Computed values

We ran r2SCAN shifted to the HSE06 gap on CaLaO2(O2) (Cm) and found that its theoretical energy difference ΔE (absorption onset minus band gap) is 0.27 eV, its photon energy hν at the 10 per micron onset of direct absorption is 2.08 eV, its optical absorption coefficient for vertical transitions at a wavelength of 589 nm is 15 per μm and its ideal solar cell efficiency for a 0.5 μm thick absorber with direct absorption only is 19.5 %.
We ran r2SCAN+rVV10 shifted to the HSE06 gap on Cs2ZrSb2 (Ibam) and found that its theoretical energy difference ΔE (absorption onset minus band gap) is 0.08 eV, its photon energy hν at the 10 per micron onset of direct absorption is 1.16 eV, its optical absorption coefficient for vertical transitions at a wavelength of 589 nm is 7.5 per μm and its ideal solar cell efficiency for a 0.5 μm thick absorber with direct absorption only is 24.4 %.